Within mTASK, Bi₂WO₆ (C2/m) is found to have a computed VBM–CBM gap of 2.7 eV.

Within r²SCAN, TaO₂ (P2₁/c) is found to have an n-type DOS effective mass of 0.74 m_e, an effective DOS N_c (T = 300 K) of 1.6e+19 cm^-3, a CB1–CB2 separation of 0.00 eV, a hole mass of 1.8 m_e, a hole density-of-states effective mass of 1.9 m_e and a N_V (300 K) of 6.7e+19 cm^-3.

Within r²SCAN+rVV10 with HSE06 band edges, P42/nmc Nb4O5(100) on Fm-3m NaCl(100), fit 2 (remark: this method failed a lab check: a barrier's change between two metals on one substrate) is found to have an n-type barrier height of 1.88 eV and a p-type barrier height of 4.81 eV.

Ni₇Al₆Si₂ (R3̄m) was studied in r²SCAN, where its bulk modulus equals 175 GPa.

Within MACE-MPA-0+D3(BJ) (machine-learned potential), Ga₆NP₄As (R3) is found to have an elastic stiffness c44 of 31.08 GPa, a maximum zone-centre vibrational frequency of the computational cell of 405.6 cm⁻¹, a Poisson's ratio (Voigt–Reuss–Hill average) of 0.286, a Vickers hardness (empirical model) of 5.956 GPa, a longitudinal wave velocity of the polycrystalline aggregate of 5.334 km s⁻¹ and a transverse sound velocity v_t of the polycrystalline aggregate of 2.922 km s⁻¹.

Within r²SCAN+rVV10, the (0001) surface of HfW17S36 (P-6m2) is found to have a γ_surf of 0.2 J m-2.

Within r²SCAN+rVV10 and r²SCAN, Ba3Sb2P (P-62m) is found to have a Raman shift of the strongest line of 159 cm⁻¹, an area percentage of the strongest Raman peak of 90, a differential Raman cross section per unit volume of the strongest line of 62000 ×10⁻⁹ per cm per sr, a differential Raman cross section per unit volume summed over all lines of 69000 ×10⁻⁹ per cm per sr and an average electronic dielectric constant of 8.29.

CaY₅Mg₆ (Immm) was studied in r²SCAN, where its saturation magnetic polarisation J_s equals 0.002 T and its spin polarization at the Fermi level equals -4 %.